First-principles data

wurtzite aluminium nitride, germanium–silicon defect pair (GeAl–SiAl) by DFT-HSE06 → net spin moment (charge +2) 0 μB, net spin moment (charge 0) 0 μB, net spin moment (charge -2) 0 μB